r²SCAN run on Ca6Au5Ge (Cmmm), neutral Au vacancy defect, Wyckoff position 2b (0.5, 0, 0), in the Au-rich limit finished: unrelaxed defect formation energy = 1.30 eV
MACE-MPA-0 (machine-learned potential) run on TlScO2 (Ima2) finished: lowest optical-branch frequency at the BZ center (negative for an imaginary mode) = 25.50 cm^-1
r²SCAN+rVV10 run on La4GaBiN (Cmcm) finished: density of states at the Fermi level = 0.70 per eV per atom
HSE run on PbZn4SSe4 (R3m) finished: electron band mass = 0.88 m₀